Computed values

When Co(0001) on an orthorhombic perovskite-type SrHfO3(001) substrate is calculated with r²SCAN+rVV10 (remark: this method failed a lab check: a work of adhesion's change between two substrates), the reversible work per unit area to separate the interface into two free surfaces is 1.53 J m⁻², the effective work of adhesion min(W_sep, 2γ_metal) is 1.53 J m⁻² and the wetting angle is 114 degrees.
We ran revTPSS on CdI2-type NiTe2 and found that its spin moment at the Ni site is 0.00 μB.
When InGe6Te8 (R-3) is calculated with r²SCAN+rVV10, the sliding barrier ΔE_slide is 9.93 meV/Å² and the interlayer sliding barrier (at the harder gap if there are two) is 9.93 meV/Å².
When MnRh (Pm-3m) (+2.4% biaxial strain in the (110) plane) is calculated with HSEsol, the lowest optical-branch frequency at the BZ center (negative for an imaginary mode) is 206.5 cm-1.
When a N monovacancy (V_N) in BaSi6N8 (Imm2) (4c lattice site at (0.22, 0, 0.54) in reduced coordinates) is calculated with r²SCAN with HSE06 band edges, the ZPL energy for hole capture by the 0 charge state is 3.34 eV, the structural relaxation energy after a defect of charge 0 captures a hole is 0.74 eV, the mean phonon energy of the q → q + 1 hole-capture transition with q = 0 is 79 meV, the lower limit of the Huang-Rhys parameter for hole capture at q = 0 is 9.3, the classical NMP hole-capture barrier (initial charge state 0) is 2.29 eV and the PL band maximum ħω_max for radiative capture of a VBM hole in charge state 0 is 2.60 eV.
When Ta4CaO11 (P6322) is calculated with DFT (r2SCAN), the specific heat capacity at 300 K is 0.321 J/(g K).
We ran r²SCAN+rVV10 on Rb6BrCl5 (C2/m) and found that its E_f is -2.2 eV/atom.
When In5Fe2Sc4 (P2/m) is calculated with DFT (r2SCAN), the unscreened plasma frequency is 3.56 eV, the rms electron group velocity at EF is 3.99 ×10⁵ m/s, the ρλ is 18.1 ×10⁻¹⁶ Ω m², the ωp,min is 2.75 eV, the ħω_p (max) is 4.58 eV and the best-axis ρλ is 12.0 ×10⁻¹⁶ Ω m².